Computed values

1. 4H-silicon carbide, C-site vacancy, crystallographic site 2a located at 0, 0, 0.19: HSE (remark: further charges may be stable) emission linewidth at room temperature for hole capture by the +1 charge state 0.50 eV